Computed values

1. SrIr2Sn2 (I4/mmm, tetragonal): r2SCAN energy above hull 62 meV/atom, cohesive energy 4.97 eV/atom, states at Fermi level 0.64 per eV per atom, unenhanced Sommerfeld coefficient 7.55 mJ/(mol K²), density 10.55 g/cm³, formation energy with spin-orbit coupling -0.454 eV/atom
2. Y3Au3Bi4 (I-43d, cubic): r2SCAN+rVV10 isochoric heat capacity (50 K) 140 J/(mol K), isochoric heat capacity (100 K) 211 J/(mol K), isochoric heat capacity (200 K) 239 J/(mol K), isochoric heat capacity (298 K) 244 J/(mol K), isochoric heat capacity (600 K) 248 J/(mol K), isochoric heat capacity (1000 K) 249 J/(mol K)
3. Mg2CoRuSb2 (Ibam): r2SCAN energy above hull 73 meV/atom, cohesive energy 3.53 eV/atom, states at Fermi level 0.52 per eV per atom, unenhanced Sommerfeld coefficient 7.38 mJ/(mol K²), density 6.64 g/cm³, formation energy with spin-orbit coupling -0.271 eV/atom
4. Ti3Mg2 (R-3m, rhombohedral), (0001) in-plane biaxial strain of -1.6%: PBEsol+DMFT electronic heat capacity coefficient γ 35.735 mJ/(mol K²)
5. Ni2AuTe6 (P-31m, trigonal): PBEsol+DMFT electronic heat capacity coefficient γ 12.798 mJ/(mol K²)
6. Sc3TaMn8 (P1, triclinic): r2SCAN energy above hull 55 meV/atom, cohesive energy 3.90 eV/atom, states at Fermi level 0.76 per eV per atom, unenhanced Sommerfeld coefficient 21.4 mJ/(mol K²), density 6.58 g/cm³, formation energy with spin-orbit coupling -0.074 eV/atom
7. CoP2O6 (C2/c): r2SCAN+U vibrational entropy (50 K) 7.2 J/(mol K), vibrational entropy (100 K) 30.6 J/(mol K), vibrational entropy (200 K) 85.5 J/(mol K), vibrational entropy (298 K) 135.0 J/(mol K), vibrational entropy (600 K) 252.0 J/(mol K), vibrational entropy (1000 K) 355.5 J/(mol K)
8. ZnCoF4 (P21/c, monoclinic): r2SCAN+U vibrational entropy (50 K) 9.0 J/(mol K), vibrational entropy (100 K) 36.6 J/(mol K), vibrational entropy (200 K) 97.2 J/(mol K), vibrational entropy (298 K) 145.2 J/(mol K), vibrational entropy (600 K) 241.2 J/(mol K), vibrational entropy (1000 K) 315.6 J/(mol K)
9. Ag4BiSb (F-43m, cubic): r2SCAN energy above hull 154 meV/atom, cohesive energy 2.57 eV/atom, states at Fermi level 0.31 per eV per atom, unenhanced Sommerfeld coefficient 4.44 mJ/(mol K²), density 9.93 g/cm³, formation energy with spin-orbit coupling 0.158 eV/atom
10. Nb3Se4 (P63/m, hexagonal): r2SCAN isochoric heat capacity (50 K) 40.6 J/(mol K), isochoric heat capacity (100 K) 103.6 J/(mol K), isochoric heat capacity (200 K) 150.5 J/(mol K), isochoric heat capacity (298 K) 163.1 J/(mol K), isochoric heat capacity (600 K) 171.5 J/(mol K), isochoric heat capacity (1000 K) 173.6 J/(mol K)
11. BaRh2B2 (I4/mmm): PBEsol+DMFT electronic heat capacity coefficient γ 3.070 mJ/(mol K²)
12. Au3VO4 (I-42m, tetragonal): PBEsol+DMFT electronic heat capacity coefficient γ 4.416 mJ/(mol K²)
13. Pt2SbSe3 (P-3m1, trigonal): r2SCAN energy above hull 89 meV/atom, cohesive energy 3.97 eV/atom, states at Fermi level 0.31 per eV per atom, unenhanced Sommerfeld coefficient 4.38 mJ/(mol K²), density 9.63 g/cm³, formation energy with spin-orbit coupling -0.377 eV/atom
14. gamma-MoC (P-6m2, hexagonal): PBEsol+DMFT electronic heat capacity coefficient γ 1.032 mJ/(mol K²) [lab value: MoC (phase not stated): Sommerfeld coefficient 4.4 mJ/(mol K²) (nearly stoichiometric, composition closest to 1:1)]
15. ZrZnSi (P-6m2): r2SCAN energy above hull 63 meV/atom, cohesive energy 4.53 eV/atom, states at Fermi level 0.13 per eV per atom, unenhanced Sommerfeld coefficient 0.90 mJ/(mol K²), density 6.16 g/cm³
16. ZrIrCoAl (F-43m, cubic): PBEsol+DMFT electronic heat capacity coefficient γ 21.956 mJ/(mol K²)
17. NiAlCr4S8 (F-43m): r2SCAN isochoric heat capacity (50 K) 39 J/(mol K), isochoric heat capacity (100 K) 136 J/(mol K), isochoric heat capacity (200 K) 258 J/(mol K), isochoric heat capacity (298 K) 302 J/(mol K), isochoric heat capacity (600 K) 336 J/(mol K), isochoric heat capacity (1000 K) 344 J/(mol K)
18. Cs2Zn3S4 (Ibam, orthorhombic): r2SCAN+rVV10 isochoric heat capacity (50 K) 81.9 J/(mol K), isochoric heat capacity (100 K) 144.0 J/(mol K), isochoric heat capacity (200 K) 194.4 J/(mol K), isochoric heat capacity (298 K) 209.7 J/(mol K), isochoric heat capacity (600 K) 220.5 J/(mol K), isochoric heat capacity (1000 K) 223.2 J/(mol K)
19. Rh5ZnAl4 (P4/mmm, tetragonal): r2SCAN energy above hull 4 meV/atom, cohesive energy 5.37 eV/atom, states at Fermi level 0.16 per eV per atom, unenhanced Sommerfeld coefficient 3.9 mJ/(mol K²), density 8.65 g/cm³
20. W2FeB2 (Immm): PBEsol lowest optical phonon at the zone centre (negative if imaginary) 172.9 cm⁻¹, mean linear thermal expansion coefficient at 300 K 5.394 10⁻⁶/K, mean Grüneisen parameter at 300 K 1.817, heat capacity at constant pressure at 300 K 99.70 J/(mol K), entropy at 298.15 K 103.20 J/(mol K)
21. Ca2CuAuP2 (P-6m2, hexagonal): r2SCAN energy above hull 28 meV/atom, cohesive energy 4.02 eV/atom, states at Fermi level 0.10 per eV per atom, unenhanced Sommerfeld coefficient 1.38 mJ/(mol K²), density 5.66 g/cm³, formation energy with spin-orbit coupling -0.988 eV/atom
22. ZnMnAsO6 (P-31c, trigonal): r2SCAN+U vibrational entropy (50 K) 8.1 J/(mol K), vibrational entropy (100 K) 33.3 J/(mol K), vibrational entropy (200 K) 95.4 J/(mol K), vibrational entropy (298 K) 153.9 J/(mol K), vibrational entropy (600 K) 285.3 J/(mol K), vibrational entropy (1000 K) 394.2 J/(mol K)
23. SnSiP3 (Pnma, orthorhombic): r2SCAN vibrational entropy (50 K) 13.5 J/(mol K), vibrational entropy (100 K) 41.5 J/(mol K), vibrational entropy (200 K) 94.5 J/(mol K), vibrational entropy (298 K) 135.0 J/(mol K), vibrational entropy (600 K) 215.5 J/(mol K), vibrational entropy (1000 K) 277.5 J/(mol K)
24. TiTaRu2 (P4/mmm, tetragonal): r2SCAN energy above hull 31 meV/atom, cohesive energy 6.92 eV/atom, states at Fermi level 0.76 per eV per atom, unenhanced Sommerfeld coefficient 7.12 mJ/(mol K²), density 11.9 g/cm³, formation energy with spin-orbit coupling -0.611 eV/atom